{"compound": "monoclinic PtPdNi2SiGe3", "space_group": "Pm, no. 6", "method": "DFT-r2SCAN", "volume of the conventional unit cell (8 atoms) [Å³]": 115.8, "volume per atom [Å³]": 14.48}
{"compound": "monoclinic NaMn3O4", "space_group": "Pc, no. 7", "method": "DFT-r2SCAN", "unit cell volume [Å³]": 207.5, "number of formula units Z": 2, "volume per atom [Å³]": 12.97}